strontium titanate (P4mm, #99) | PBE+U | volume of the conventional unit cell (5 atoms): 62.15 Å³
Sr4Ni7Sn9 (P-4m2) | DFT (PBE) | volume of the conventional unit cell: 441.0 Å³ | number of atoms in the cell: 20